Mg4Nb2O9 (P-3c1) by GW (G0W0@r2SCAN) -> calculated bandgap energy 6.09 eV
RbNaZnO2 (I4mm) by PBEsol -> calculated bandgap energy 1.70 eV
ZnCoO3 (C2/c) by r2SCAN+U -> energy offset ΔE to the next same-spin valence band 0.30 eV
Ba2FeNbO6 (Fm-3m), at 600 K by r2SCAN+U -> lattice heat conductivity 3.3 W/(m K), kL (no isotope scattering) 3.3 W/(m K), κ_lat (grain size 100 nm) 2.8 W/(m K), phonon thermal diffusivity 1.1 mm²/s, isochoric volumetric heat capacity 2.93 MJ/(m³ K), heat-capacity-weighted mean anharmonic linewidth relative to frequency (%) 5.9
Na2TiCl4(011) (Pbam), top layer NaCl, then Cl by r2SCAN+U -> filled surface-state position with respect to the VB maximum 0.32 eV, depth of empty surface states below the conduction band minimum 0.16 eV, scalar surface stress ½ Tr f (positive if tensile) -0.1 N/m
KMgAlCl6 (P-31c) by r2SCAN+rVV10 -> convex hull distance ΔE_hull 43 meV atom⁻¹, E_coh per atom 3.69 eV/atom, density 2.18 g/cc
CaZnGe (P-6m2), hole-type charge carriers by r2SCAN + spin-orbit coupling (remark: The undoped crystal's own electrons and holes change the coefficient by 10 μV/K or more up to 10²¹ per cm³ at 300 K, up to 10²¹ at 600 K and up to 10²¹ at 900 K, and the second set's often at heavier doping and lower temperature too. Those values, of which some even have their sign reversed, hang on the overlap, and on giving electrons and holes the same relaxation time. r2SCAN can close a real gap. HSE06 gives these bands no gap) -> Seebeck coefficient S at T = 900 K and doping concentration 1e+18 cm⁻³ 3 μV K⁻¹, Seebeck coefficient S at T = 900 K and doping concentration 1e+19 cm⁻³ 3 μV K⁻¹, Seebeck coefficient S at T = 900 K and doping concentration 1e+20 cm⁻³ 4 μV K⁻¹, Seebeck coefficient S at T = 900 K and doping concentration 1e+21 cm⁻³ 20 μV K⁻¹
Sc2Cu2Zn (P4/mbm) by r2SCAN -> bulk modulus K 93 GPa